Computed values

crystal	space group	system	theory	remark	result
K3SbSe4	R3c	electrons	r2SCAN+SOC	-	maximum power factor per unit relaxation time (PF/τ) at 300 K 3.1 ×10¹⁰ W/(m K² s); maximum power factor per unit relaxation time (PF/τ) at 600 K 7.7 ×10¹⁰ W/(m K² s); maximum power factor per unit relaxation time (PF/τ) at 900 K 10 ×10¹⁰ W/(m K² s)
cubic InAl3Sb4	P-43m	-	r2SCAN and r2SCAN+rVV10	-	optical permittivity ε_opt 11.0; ionic dielectric constant ε_ion 1.49; refractive index (RI) 3.32; optical anisotropy Δn 0.000; optical reflectivity at photon energies below E_g 0.288; electronic polarizability 44.7 Å³ per formula unit
La2GaAl2Ge	P-6m2	+0.5% biaxial strain in the (0001) plane	GGA-PBEsol	-	softest optical mode frequency at q = 0 (negative if unstable) 47.50 1/cm
Chevrel-phase SrMo6Se8	-	-	r²SCAN	-	electronic density of states at the Fermi level N(E_F) 0.57 per eV per atom
h-BN	P63/mmc	N on B's site next to N on B's site	HSE	shallow levels aren't counted	highest stable charge state 2 e
CdTl4P4S	R3m	-	PBE0	-	calculated bandgap energy 0.49 eV
tetragonal SrHg2F8	I422	-	r²SCAN	-	magnitude of the spin contribution to the mercury magnetic moment in the presence of SOC 0.33 Bohr magnetons; magnitude of the spin contribution to the fluorine magnetic moment in the presence of SOC 0.16 Bohr magnetons
orthorhombic K3Zn(NO3)Cl4	Pnma	-	r²SCAN	-	shortest N–O distance 1.25 Å; shortest Zn–Cl distance 2.26 Å; shortest K–O distance 2.71 Å
LaAuBi	P63/mmc	-	r2SCAN+rVV10	-	percentage of solar radiation absorbed by an opaque slab 49 %; luminous transmittance of a 10 nm thick film 21 %; spectral width of the hyperbolic regime 0.00 eV; mean interband ε″ (800–2500 nm) 19
monoclinic Y4S3	C2/m	-	r²SCAN	-	elastic shear modulus 44.5 GPa; elastic modulus 113 GPa; transverse contraction ratio 0.27; ρ 4.59 g/cm3; bulk modulus B 81.7 GPa; universal anisotropy index (5G_V/G_R + K_V/K_R − 6) 0.34
film of RbCl(110) on InP(110)	-	-	r2SCAN+rVV10 with HSE06 band edges	-	valence-band offset (RbCl minus InP) -3.01 eV; conduction-band offset (RbCl minus InP) 1.90 eV
monoclinic PtAu3	C2/m	-	r²SCAN	-	unscreened plasma energy of the conduction electrons 6.93 eV; smallest principal Drude plasma energy ħω_p 6.68 eV; energy of the lowest plasmon mode 23.80 eV; −ε′/ε″ (633 nm) 0.56; percentage of solar radiation absorbed by an opaque slab 32 %; luminous transmittance of a 10 nm thick film 29 %